Simulation summary

Within r2SCAN, intermetallic Y$_{2}$RuIn$_{3}$ (space group P6$_{3}$/mmc, No. 194) is found to have a formation enthalpy of -0.49 eV atom⁻¹.
LiBaBi (space group P63/mmc) was studied in revTPSS (remark: doubtful: it includes the strain energy of another functional's geometry), where its formation enthalpy equals -0.89 eV atom⁻¹.
kesterite Cu2ZnGeS4 was studied in r2SCAN, where its formation enthalpy equals -0.57 eV atom⁻¹.
Within HSE06, the magnesium arsenide MgAs$_{2}$ (space group I4$_{1}$22, No. 98) is found to have a formation enthalpy of -0.43 eV atom⁻¹.
Within r2SCAN, intermetallic CsRbZnSn (space group Ama2, No. 40) is found to have a formation enthalpy of -0.24 eV atom⁻¹.
the rubidium cesium gold phosphide RbCsAu$_{4}$P$_{2}$ (space group I$\bar{4}$m2, No. 119) was studied in r2SCAN+D3(BJ)-ATM, where its formation enthalpy equals -0.45 eV atom⁻¹.
Within r2SCAN, the calcium ruthenium indium germanide CaRuInGe$_{2}$ (space group C2/m, No. 12) is found to have a formation enthalpy of -0.40 eV atom⁻¹.
intermetallic Ca$_{2}$AgIn (space group P4/mmm, No. 123) was studied in r2SCAN-L, where its formation enthalpy equals -0.39 eV atom⁻¹.
Within SevenNet-0 (machine-learned potential), the iridium palladium arsenide IrPd$_{5}$As (space group P4/mmm, No. 123) is found to have a formation enthalpy of -0.08 eV atom⁻¹.
intermetallic YbPd$_{4}$Pt (space group Cmmm, No. 65) was studied in SevenNet-0 (machine-learned potential), where its formation enthalpy equals -0.48 eV atom⁻¹.
the sodium bismuth selenide NaBiSe$_{2}$ (space group R$\bar{3}$m, No. 166) was studied in r2SCAN+rVV10, where its formation enthalpy equals -0.86 eV atom⁻¹.
Sc4Ru7Ge6 (space group Im-3m) was studied in r2SCAN, where its formation enthalpy equals -0.65 eV atom⁻¹.
Within r2SCAN, the thulium palladium germanide Tm$_{3}$Pd$_{4}$Ge$_{4}$ (space group Immm, No. 71) is found to have a formation enthalpy of -0.95 eV atom⁻¹.
Within r2SCAN, LaMg3Ga2 (space group C2/m) is found to have a formation enthalpy of -0.41 eV atom⁻¹.
intermetallic Mn$_{2}$Pt$_{5}$Zn (space group Pbam, No. 55) was studied in r2SCAN, where its formation enthalpy equals -0.60 eV atom⁻¹.
Within MACE-MPA-0 (machine-learned potential), Ta$_{4}$InC$_{2}$P (space group P$\bar{6}$m2, No. 187) is found to have a formation enthalpy of -0.58 eV atom⁻¹.
Within r2SCAN, the hafnium titanium nitride Hf$_{2}$TiN (space group Immm, No. 71) is found to have a formation enthalpy of -1.02 eV atom⁻¹.
Within rev-vdW-DF2, YMnO3 (space group P63cm) is found to have a formation enthalpy of -2.84 eV atom⁻¹.
Within r2SCAN, intermetallic Rh$_{4}$Pt$_{3}$Sn (space group C2/m, No. 12) is found to have a formation enthalpy of -0.14 eV atom⁻¹.
the cesium rubidium rhodium fluoride CsRb$_{2}$RhF$_{6}$ (space group R$\bar{3}$, No. 148) was studied in PBEsol, where its formation enthalpy equals -2.35 eV atom⁻¹.
Within r2SCAN, Mn$_{2}$Rh$_{3}$O$_{7}$(OH) (space group Cm, No. 8) is found to have a formation enthalpy of -1.33 eV atom⁻¹.
Within r2SCAN, intermetallic Cd$_{3}$PtAu$_{2}$ (space group P4/mmm, No. 123) is found to have a formation enthalpy of -0.25 eV atom⁻¹.
Nb4Te4SeS (space group P2/m) (2 + 2 superlattice) was studied in PBEsol, where its formation enthalpy equals -0.67 eV atom⁻¹.
Within HSEsol, Mg3CdTe8 (space group R-3) is found to have a formation enthalpy of -0.62 eV atom⁻¹.